First-principles data

HfVInC (P6̄m2) by DFT-r2SCAN → theoretical E_gap with SO coupling 0.00 eV